First-principles data

At the the study of adsorption in HSE06+D4 (starting from r²SCAN's structures) level, YAu3 (201) (Pmmn) shows an oxygen adsorption energy E_ads at the HSE06-D4 level of 0.62 eV.